Compound  Space group  System  Functional  Remark  Defect formation energy of the +1 charge state for EF at the valence band edge [eV]
monoclinic RbZn(HSeO3)2Cl  P2/c  Ba_Rb, in the growth limit that most favours this defect  r2SCAN with HSE06 band edges  further charges may be stable  -1.86